Calculated properties

| formula | space group | functional | result | measured |
|---|---|---|---|---|
| Ta2C | Pnnm | r²SCAN | energy above hull 44 meV/atom; cohesive energy 8.50 eV/atom; states at Fermi level 0.23 per eV per atom; unenhanced Sommerfeld coefficient 1.59 mJ/(mol K²); density 15.02 g/cm³; formation energy with spin-orbit coupling -0.667 eV/atom | Ta2C (P-3m1): density = 15.2 g/cm³; Ta2C (hexagonal): cohesive energy = 8.58 eV per atom (atomization energy from thermochemical data at 298 K); Ta2C (α, hexagonal, P-3m1): formation enthalpy = -197.6 kJ/mol (298 K) |
| Hf2PbSrO6 | Imm2 | GGA-PBEsol | lowest optical phonon at the zone centre (negative if imaginary) 40.84 cm⁻¹; mean linear thermal expansion coefficient at 300 K 9.544 10⁻⁶/K; mean Grüneisen parameter at 300 K 1.879; heat capacity at constant pressure at 300 K 211.2 J/(mol K); entropy at 298.15 K 270.6 J/(mol K); mean electronic relative permittivity 5.390 | - |